monoclinic Ta2NbCN2 (Cm) | HISS | cell volume (24 atoms) 259.0 Å³